According to DFT (r2SCAN), InGeO3 in P-31m (at 300 K) has a lattice thermal conductivity of 21 W/(m K), an isotopically pure lattice thermal conductivity of 21 W/(m K), a lattice thermal conductivity in 100 nm grains of 7.9 W/(m K), a lattice thermal diffusivity of 9.5 mm²/s, an isochoric heat capacity of 2.18 MJ/(m³ K) and a heat capacity weighted anharmonic linewidth percent of frequency of 1.2.
According to DFT (r2SCAN), BaErCuS3 in Cmcm (at 600 K) has a lattice thermal conductivity of 1.4 W/(m K), an isotopically pure lattice thermal conductivity of 1.4 W/(m K), a lattice thermal conductivity in 100 nm grains of 1.2 W/(m K), a lattice thermal diffusivity of 0.76 mm²/s, an isochoric heat capacity of 1.79 MJ/(m³ K) and a heat capacity weighted anharmonic linewidth percent of frequency of 4.5.
According to r²SCAN+rVV10, Y2Te3 in C2/m (at 300 K) has a lattice thermal conductivity (a) of 3.6 W/(m K), a lattice thermal conductivity (b) of 3.3 W/(m K) and a lattice thermal conductivity (c) of 3.1 W/(m K).
According to r²SCAN+U, LaNiO2 in #123 (calculated at 600 K) has a lattice thermal conductivity (a) of 3.6 W/(m K), a lattice thermal conductivity (b) of 3.6 W/(m K) and a lattice thermal conductivity (c) of 2.9 W/(m K).
At the DFT (r2SCAN) level, Mg2Te2O7 in Cm (at 300 K) shows a lattice thermal conductivity of 3.5 W/(m K), an isotopically pure lattice thermal conductivity of 3.5 W/(m K), a lattice thermal conductivity in 100 nm grains of 2.7 W/(m K), a lattice thermal diffusivity of 1.5 mm²/s, an isochoric heat capacity of 2.33 MJ/(m³ K) and a heat capacity weighted anharmonic linewidth percent of frequency of 2.8.
At the r²SCAN+U level, CrVMo2O6 in #146 (calculated at 300 K) shows a lattice thermal conductivity (a) of 25 W/(m K), a lattice thermal conductivity (b) of 25 W/(m K) and a lattice thermal conductivity (c) of 27 W/(m K).
According to r²SCAN+U, Sr2Mn3O8 in #12 (calculated at 600 K) has a lattice thermal conductivity of 5.6 W/(m K), an isotopically pure lattice thermal conductivity of 5.6 W/(m K), a lattice thermal conductivity in 100 nm grains of 4.0 W/(m K), a lattice thermal diffusivity of 1.8 mm²/s, an isochoric heat capacity of 3.06 MJ/(m³ K) and a heat capacity weighted anharmonic linewidth percent of frequency of 2.3.
At the DFT (r2SCAN) level, Mg2AlO2(BO3) in #55 (calculated at 300 K) shows a lattice thermal conductivity (a) of 17 W/(m K), a lattice thermal conductivity (b) of 12 W/(m K) and a lattice thermal conductivity (c) of 29 W/(m K).
According to r²SCAN+rVV10, AuTe2S in P-1 (at 300 K) (remark: metallic, and in good metals electrons carry most of the heat; the lattice part leaves out scattering by electrons, so may be too high) has a lattice thermal conductivity (a) of 1.6 W/(m K), a lattice thermal conductivity (b) of 0.94 W/(m K) and a lattice thermal conductivity (c) of 0.59 W/(m K).
According to DFT (r2SCAN), RhSnTe in P21/c (at 300 K) has a lattice thermal conductivity (a) of 11 W/(m K), a lattice thermal conductivity (b) of 12 W/(m K) and a lattice thermal conductivity (c) of 11 W/(m K).
At the DFT (r2SCAN) level, BaSi6N8 in #44 (calculated at 300 K) shows a lattice thermal conductivity of 22 W/(m K), an isotopically pure lattice thermal conductivity of 23 W/(m K), a lattice thermal conductivity in 100 nm grains of 12 W/(m K), a lattice thermal diffusivity of 11 mm²/s, an isochoric heat capacity of 2.01 MJ/(m³ K) and a heat capacity weighted anharmonic linewidth percent of frequency of 0.49.
At the r²SCAN+rVV10 level, P2Se in #11 (calculated at 300 K) shows a lattice thermal conductivity of 9.3 W/(m K), an isotopically pure lattice thermal conductivity of 9.7 W/(m K), a lattice thermal conductivity in 100 nm grains of 6.0 W/(m K), a lattice thermal diffusivity of 5.4 mm²/s, an isochoric heat capacity of 1.72 MJ/(m³ K) and a heat capacity weighted anharmonic linewidth percent of frequency of 0.82.
According to DFT (r2SCAN), Ni4B3 in #15 (calculated at 600 K) (remark: metallic, and in good metals electrons carry most of the heat; by PBEsol, their part is 22 W/(m K) at 300 K; the lattice part leaves out scattering by electrons, so may be too high) has a lattice thermal conductivity of 3.2 W/(m K), an isotopically pure lattice thermal conductivity of 3.3 W/(m K), a lattice thermal conductivity in 100 nm grains of 2.8 W/(m K), a lattice thermal diffusivity of 0.70 mm²/s, an isochoric heat capacity of 4.62 MJ/(m³ K) and a heat capacity weighted anharmonic linewidth percent of frequency of 3.8.
At the DFT (r2SCAN) level, Bi2MnS4 in C2/m (at 300 K) shows a lattice thermal conductivity (a) of 1.2 W/(m K), a lattice thermal conductivity (b) of 2.1 W/(m K) and a lattice thermal conductivity (c) of 0.70 W/(m K).
According to r²SCAN+rVV10, SnVS3 in #62 (calculated at 300 K) (remark: metallic, and in good metals electrons carry most of the heat; the lattice part leaves out scattering by electrons, so may be too high) has a lattice thermal conductivity (a) of 0.73 W/(m K), a lattice thermal conductivity (b) of 2.1 W/(m K) and a lattice thermal conductivity (c) of 0.59 W/(m K).
According to DFT (r2SCAN), Co2Si-type Sr2Ge (calculated at 600 K) has a lattice thermal conductivity of 0.71 W/(m K), an isotopically pure lattice thermal conductivity of 0.71 W/(m K), a lattice thermal conductivity in 100 nm grains of 0.65 W/(m K), a lattice thermal diffusivity of 0.58 mm²/s, an isochoric heat capacity of 1.22 MJ/(m³ K) and a heat capacity weighted anharmonic linewidth percent of frequency of 5.7.
According to DFT (r2SCAN), andalusite (Al2SiO5) (calculated at 600 K) has a lattice thermal conductivity of 6.0 W/(m K), an isotopically pure lattice thermal conductivity of 6.0 W/(m K), a lattice thermal conductivity in 100 nm grains of 4.6 W/(m K), a lattice thermal diffusivity of 1.8 mm²/s, an isochoric heat capacity of 3.33 MJ/(m³ K) and a heat capacity weighted anharmonic linewidth percent of frequency of 3.8.
At the DFT (r2SCAN) level, KHoBeF6 in #11 (calculated at 300 K) shows a lattice thermal conductivity (a) of 1.2 W/(m K), a lattice thermal conductivity (b) of 1.6 W/(m K) and a lattice thermal conductivity (c) of 0.97 W/(m K).
At the DFT (r2SCAN) level, Au2O3 in #43 (calculated at 600 K) shows a lattice thermal conductivity (a) of 22 W/(m K), a lattice thermal conductivity (b) of 17 W/(m K) and a lattice thermal conductivity (c) of 8.2 W/(m K).
At the r²SCAN+rVV10 level, CuIn3P2Te2 in #115 (calculated at 600 K) shows a lattice thermal conductivity (a) of 5.2 W/(m K), a lattice thermal conductivity (b) of 5.2 W/(m K) and a lattice thermal conductivity (c) of 3.3 W/(m K).
According to DFT (r2SCAN), LaCr4Se8 in #166 (calculated at 600 K) (remark: metallic, and in good metals electrons carry most of the heat; the lattice part leaves out scattering by electrons, so may be too high) has a lattice thermal conductivity (a) of 1.6 W/(m K), a lattice thermal conductivity (b) of 1.6 W/(m K) and a lattice thermal conductivity (c) of 0.72 W/(m K).
At the r²SCAN+rVV10 level, AgAl3As2Te2 in #115 (calculated at 300 K) shows a lattice thermal conductivity (a) of 3.7 W/(m K), a lattice thermal conductivity (b) of 3.7 W/(m K) and a lattice thermal conductivity (c) of 1.1 W/(m K).
According to DFT (r2SCAN), La(CN2)Cl in #11 (calculated at 600 K) has a lattice thermal conductivity of 1.9 W/(m K), an isotopically pure lattice thermal conductivity of 1.9 W/(m K), a lattice thermal conductivity in 100 nm grains of 1.7 W/(m K), a lattice thermal diffusivity of 0.86 mm²/s, an isochoric heat capacity of 2.24 MJ/(m³ K) and a heat capacity weighted anharmonic linewidth percent of frequency of 5.4.
At the DFT (r2SCAN) level, SrYCuSe2S in #63 (calculated at 300 K) shows a lattice thermal conductivity of 2.1 W/(m K), an isotopically pure lattice thermal conductivity of 2.1 W/(m K), a lattice thermal conductivity in 100 nm grains of 1.6 W/(m K), a lattice thermal diffusivity of 1.2 mm²/s, an isochoric heat capacity of 1.70 MJ/(m³ K) and a heat capacity weighted anharmonic linewidth percent of frequency of 3.5.